DFT results

Cu(111) on YAlO3(001) (orthorhombic perovskite structure) | r²SCAN+rVV10 | film–substrate separation: 1.83 Å
Fe5Pd6Au [Immm] | r2SCAN meta-GGA | abs(m_spin) on Fe (SOC): 3.31 μB | abs(m_spin) on Pd (SOC): 0.33 μB | total m_s (with SOC): 17.92 μB per formula unit
CoLi₆F₈ [#225] | r²SCAN+U shifted to the HSE06 gap | n_∞: 1.42 | clamped-ion dielectric permittivity ε(∞): 2.02 | refractive index n (λ = 589 nm): 1.43 | Abbe number (ν_d): 100 | direct absorption edge (α = 1 μm⁻¹): 7.15 eV | calculated absorption edge offset above E_g: 2.12 eV
TaCoO₄ [#13] | r²SCAN+U | electron m* at 22° relative to [101]: 1.3 m_0 | m_e* along b: 1.8 m_0 | electron m* at 17° relative to [10−1]: 4.7 m_0
P₂SeO₇ [#205] | r2SCAN meta-GGA | incompressibility K: 74.6 GPa
Pd₅Co₃ [#123] | r2SCAN meta-GGA | bare conduction-electron plasma energy E_p: 6.36 eV | lowest bare plasma energy over all polarisations: 5.67 eV | localised surface plasmon Q factor (−ε_1/ε_2) for 633 nm light: 0.59 | solar absorptance α_s (opaque): 29 % | light transmittance τ_v of a 10 nm layer: 21 % | spectral width of the hyperbolic regime: 0.00 eV
Zn₃Cd₅Se₆Te₂ [#160], neutral Te self-interstitial (Teᵢ), 48-atom cell | HSE06 hybrid DFT | calculated largest eigenvalue gap in the neighborhood of the Fermi level: 0.751 eV | calculated energy gap between occupied and unoccupied states: 0.751 eV
AlCuBa₂ [#160] | r²SCAN+rVV10 | plasma frequency ω_p: 2.74 eV | Fermi velocity v_F (rms): 4.11 ×10⁵ m/s | ρλ: 28.7 ×10⁻¹⁶ Ω m² | minimum plasma energy ħω_p: 2.15 eV | ω_p,max: 2.99 eV | ρ_0λ along the best axis: 25.0 ×10⁻¹⁶ Ω m²
CaAl2Si2O8 [P-3c1] | r2SCAN meta-GGA | rms vibrational amplitude of calcium along a single axis at T = 298 K: 0.085 Å | rms vibrational amplitude of aluminum along a single axis at T = 298 K: 0.070 Å | rms vibrational amplitude of silicon along a single axis at T = 298 K: 0.068 Å | rms vibrational amplitude of oxygen along a single axis at T = 298 K: 0.087 Å
tetragonal HfO₂(001)/trigonal Te(10-10) interface | r²SCAN+rVV10 | interface separation energy: 0.32 J m-2 | minimum atom–atom distance between film and substrate: 2.82 Å | interface dipole: 0.43 eV
Zr₂Se [#194], +1% biaxial strain in the (11-20) plane | TPSS | calculated band gap: 0.0 eV
CoNi₂Na₃O₆ [#12] | r²SCAN+U | calculated min. direct gap: 0.10 eV
CaPtAl [Pnma] | r2SCAN meta-GGA | bulk modulus K: 90 GPa
Ra₃Cm₂MoO₉ [#164] | r2SCAN meta-GGA | atomic volume: 17 A^3/atom
In₂Au [#225], -0.8% uniaxial strain along [111] | HSE06 hybrid DFT | lowest zone-centre optic mode frequency (negative when imaginary): 113.3 cm⁻¹
C₁₂H₂₄N₃O₁₂Sm [#146] | r²SCAN+rVV10 | V_zz at the N nucleus: -7.57 ×10²¹ V/m² | N quadrupolar asymmetry parameter η_Q: 0.32 | magnitude of e²qQ/h at the N site: 3.74 MHz | highest N NQR frequency: 3.11 MHz